Computed values

| Formula | Symmetry | Theory | Remark | Result |
|---|---|---|---|---|
| Ag3AuGa4Te8 | P2221 | r2SCAN+rVV10 | - | cell volume 959.4 Å³; number of atoms in the cell 32 |
| Cu2SnGeO6 | R3 | GGA-PBEsol | - | cell volume (hexagonal axes) 310.0 Å³; number of formula units Z 3 |
| GeSi2C3 | P3m1 | GGA-PBE | - | cell volume 66.84 Å³; number of atoms in the cell 6 |
| V2SiO4 | Fd-3m | r2SCAN+U | - | cell volume (Z = 8) 559.4 Å³ |
| Y(SeO3)2 | P21/c | r²SCAN | - | cell volume (Z = 4) 523.8 Å³; volume per atom 14.55 Å³ |
| AlAg | R-3m | revPBE | - | cell volume (hexagonal axes, 6 atoms) 104.0 Å³ |
| Ba2HfSe4 | P21/m | PET-OMat-S (machine-learned potential) | - | cell volume (Z = 2) 486.4 Å³ |
| CsCl-type MgPd | - | r²SCAN | - | cell volume 31.32 Å³; number of atoms in the cell 2; volume per atom 15.66 Å³ |
| Rb2TeI6 | Fm-3m | GGA-PBEsol | - | cell volume (36 atoms) 1528 Å³ |
| C8H12O8Si | P-421c | r2SCAN+rVV10 | - | cell volume (58 atoms) 549.3 Å³; volume per atom 9.470 Å³ |
| CuTaVO6 | P1 | GGA-PBEsol | not the ground state | cell volume (Z = 1) 103.9 Å³; volume per atom 11.54 Å³ |
| CaC2N2SeS | P-1 | HSE | - | cell volume (14 atoms) 265.8 Å³ |
| La4InSbS9 | P41212 | r²SCAN | - | cell volume 3049 Å³; number of atoms in the cell 120; volume per atom 25.41 Å³ |
| Sc3NiC4 | Immm | DFT-LDA | - | cell volume (16 atoms) 169.1 Å³; volume per atom 10.57 Å³ |
| CoPdP | P4/nmm | GGA-PBE | - | cell volume (Z = 2) 76.08 Å³ |
| SrNi2Ge | Pmmn | r²SCAN | - | cell volume (8 atoms) 152.6 Å³; volume per atom 19.07 Å³ |
| HfLi3AuHg | P3m1 | MACE-MPA-0 (machine-learned potential) | - | cell volume 111.1 Å³; number of formula units Z 1 |
| TaTi5Fe2 | P-4m2 | HSE | - | cell volume 118.8 Å³; number of formula units Z 1 |
| Li4MgO3 | Ibca | HSE | - | cell volume 581.1 Å³; number of atoms in the cell 64; volume per atom 9.080 Å³ |
| TiTaN | Pnma | r²SCAN | - | cell volume (Z = 4) 153.1 Å³ |
| ZnTi6N4 | P-3m1 | r²SCAN | - | cell volume (Z = 1) 126.9 Å³ |
| Lu2SbI2 | P-3m1 | r2SCAN+rVV10 | - | cell volume (5 atoms) 162.4 Å³ |
| tetragonal SrCuO2 | - | N12 | - | cell volume (4 atoms) 52.03 Å³; volume per atom 13.01 Å³ |
| CaScNi2As2 | P63/mmc | r²SCAN | - | cell volume (12 atoms) 205.4 Å³ |
| Sr2SnO2Se2 | C2/m | r²SCAN | - | cell volume (14 atoms) 301.6 Å³ |
| NaAg3ZrSeS3 | R3m | GAM | - | cell volume (hexagonal axes, 27 atoms) 762.3 Å³ |
| hexagonal BN | - | DFT-LDA | - | cell volume 34.18 Å³; number of atoms in the cell 4 |
| tetragonal SrSi2 | - | OFR2 | - | cell volume (12 atoms) 268.7 Å³ |
| YbCeSe3 | Cmcm | r²SCAN | - | cell volume (20 atoms) 524.7 Å³ |
| Ta2ZnC | R3m | PET-OMat-S (machine-learned potential) | - | cell volume (hexagonal axes) 175.1 Å³; number of formula units Z 3; volume per atom 14.59 Å³ |
| Sc16RuAl47 | I4/mmm | r²SCAN | - | cell volume 2179 Å³; number of formula units Z 2 |
| YErNi6Si4 | P6/mmm | PET-OMat-S (machine-learned potential) | not the ground state | cell volume 166.0 Å³; number of atoms in the cell 12 |